crystal, symmetry, method, result
Na2Pt, P6/mmm, DFT (PBE), conventional cell volume (Z = 1) 58.14 Å³
Y4SiGeS2, Cmmm, PET-OMat-S (machine-learned potential), unit cell volume 371.5 Å³; number of atoms in the cell 16
Mg4V7Tc5O24, R3, DFT (r2SCAN), "volume of the unit cell (hexagonal axes, Z = 3) 1226 Å³"
Cu2AlGaO4, P-6m2, hybrid DFT (HSE06), unit cell volume 167.5 Å³; number of formula units Z 2; volume per atom 10.47 Å³
LaY2AlO6, Pmn21, DFT (r2SCAN), volume of the conventional unit cell 278.4 Å³; number of atoms in the cell 20
YCuTe2, P3m1, DFT (r2SCAN), unit cell volume (4 atoms) 112.7 Å³; volume per atom 28.18 Å³
Cs5Zr2Br2F11, I4/mmm, DFT (r2SCAN), unit cell volume (40 atoms) 1074 Å³; volume per atom 26.84 Å³
TiZn5, Cmmm, DFT (r2SCAN), conventional cell volume 173.3 Å³; number of atoms in the cell 12; volume per atom 14.44 Å³
LuNiF5, C2/c, PET-OMat-S (machine-learned potential), unit cell volume (28 atoms) 392.5 Å³; volume per atom 14.02 Å³
η-carbide W3Mn3C, -, DFT (r2SCAN), cell volume V (Z = 16) 1429 Å³
Sr2Ti3Nb4O18, P21/c, DFT (r2SCAN), volume of the conventional unit cell 662.6 Å³; number of atoms in the cell 54; volume per atom 12.27 Å³
ZrTiSi, P4/nmm, DFT (PBEsol), conventional cell volume (6 atoms) 102.9 Å³
L12 TaRh3, -, revTPSS, unit-cell volume 56.96 Å³; number of atoms in the cell 4; volume per atom 14.24 Å³
Ti2NbS6, C2/m, r2SCAN+rVV10, unit cell volume 357.7 Å³; number of atoms in the cell 18
Sc3InO6, R3, DFT (r2SCAN), conventional cell volume (hexagonal axes) 358.5 Å³; number of formula units Z 3
SrZnSn5, Cc, DFT (r2SCAN), unit cell volume (Z = 4) 896.6 Å³
CaSO4, I-42m, DFT (PBE), unit cell volume 157.0 Å³; number of formula units Z 2; volume per atom 13.08 Å³
GaAlPBi, P-4m2, mBEEF, conventional cell volume 205.4 Å³; number of formula units Z 2; volume per atom 25.67 Å³
LiBeH3, P21, DFT (r2SCAN), cell volume (10 atoms) 84.60 Å³
Ag4TeSe5, I4/m, SevenNet-l3i5 (machine-learned potential), unit-cell volume 455.1 Å³; number of formula units Z 2
CaPbF6, R-3, DFT (PBEsol), cell volume (hexagonal axes) 301.5 Å³; number of atoms in the cell 24
Y4AgAu2, R-3m, DFT (r2SCAN), conventional cell volume (hexagonal axes) 540.3 Å³; number of atoms in the cell 21
LiBiO2(OH)2, C2/m, r2SCAN+rVV10, conventional cell volume (16 atoms) 164.5 Å³
CuCdGaSe3, Cm, r2SCAN+rVV10, unit cell volume (Z = 2) 283.7 Å³; volume per atom 23.64 Å³
Ti12N13, P-3m1, r2SCAN+rVV10, unit cell volume 236.0 Å³; number of formula units Z 1; volume per atom 9.440 Å³
YbRu2P2, I4/mmm, BEEF-vdW, unit cell volume (Z = 2) 158.0 Å³
TbAg2Si2, I4/mmm, DFT (r2SCAN), unit cell volume 183.6 Å³; number of formula units Z 2
O3-type NaCoO2, -, r2SCAN+U, conventional cell volume (hexagonal axes) 111.6 Å³; number of atoms in the cell 12; volume per atom 9.300 Å³
Cs2SrH2F2, I4/mmm, r2SCAN+rVV10, volume of the conventional unit cell 331.1 Å³; number of formula units Z 2
VFeO3, R3c, PET-OMat-S (machine-learned potential), "volume of the unit cell (hexagonal axes, 30 atoms) 319.0 Å³"
AgGdCuI5, Cc, DFT (r2SCAN), unit-cell volume 1185 Å³; number of atoms in the cell 32
ZnTe, P6422, MACE-MPA-0 (machine-learned potential), volume of the conventional unit cell (6 atoms) 159.4 Å³; volume per atom 26.57 Å³